Calculated properties

According to DFT (r2SCAN), Sc2ZrZn2 in P4/mbm, no. 127 has an electric field gradient Vzz at Sc of -1.44 ×10²¹ V/m², an electric field gradient asymmetry η at the scandium nucleus of 0.24, a Sc NQCC (absolute value) of 7.68 MHz, a Sc NQR frequency ν_NQR (highest line) of 1.64 MHz, an electric field gradient Vzz at Zr of 8.17 ×10²¹ V/m² and an electric field gradient asymmetry η at the zirconium nucleus of 0.00. At the DFT (r2SCAN) level, Ac3Nb2N5S2 in I4/mmm, no. 139 shows an electric field gradient Vzz at Nb of 13.8 ×10²¹ V/m², an electric field gradient asymmetry η at the niobium nucleus of 0.00, a Nb NQCC (absolute value) of 107 MHz, a Nb NQR frequency ν_NQR (highest line) of 17.8 MHz, an electric field gradient Vzz at S of 2.84 ×10²¹ V/m² and an electric field gradient asymmetry η at the sulfur nucleus of 0.00.